DFT results

With r2SCAN+U, we obtain for Mg(VO)2(PO4)2 in P2_1/c, No. 14 (at 300 kelvin) a frequency below which heat is carried in 100 nm grains (50%) of 91 cm-1 and a frequency below which heat is carried in 100 nm grains (90%) of 281 cm-1.
Calculations on LaRhPtGa2 in P4/nmm with DFT-r2SCAN yield a mean Bader charge (La) of 1.66 e, a mean Bader charge (Rh) of -0.85 e, a mean Bader charge (Pt) of -1.52 e and a mean Bader charge (Ga) of 0.36 e.